At the r2SCAN meta-GGA level, Ba2Au4In3Ga in P-4m2 shows a formation energy relative to the convex hull of 28 meV per atom, an energy of cohesion of 3.40 eV per atom, a DOS(E_F) of 0.54 per eV per atom, an unenhanced Sommerfeld coefficient γ of 12.8 mJ/(mol K²), a crystal density of 9.58 g/cc and a DFT+SOC formation energy of -0.632 eV per atom.
According to r2SCAN meta-GGA, Sc6Co5Ni in Cmmm has a formation energy relative to the convex hull of 0.0 meV per atom, an energy of cohesion of 4.70 eV per atom, a DOS(E_F) of 0.35 per eV per atom, an unenhanced Sommerfeld coefficient γ of 10.0 mJ/(mol K²) and a crystal density of 5.54 g/cc.
At the r2SCAN meta-GGA level, BaCa10Mg2 in Fmmm shows a formation energy relative to the convex hull of 65 meV per atom, an energy of cohesion of 1.99 eV per atom, a DOS(E_F) of 1.15 per eV per atom, an unenhanced Sommerfeld coefficient γ of 35.4 mJ/(mol K²) and a crystal density of 1.76 g/cc.
At the r2SCAN meta-GGA level, L21 Ru2CrSn shows a formation energy relative to the convex hull of 0.0 meV per atom, an energy of cohesion of 4.98 eV per atom, a DOS(E_F) of 0.04 per eV per atom, an unenhanced Sommerfeld coefficient γ of 0.36 mJ/(mol K²), a crystal density of 10.44 g/cc and a DFT+SOC formation energy of -0.141 eV per atom.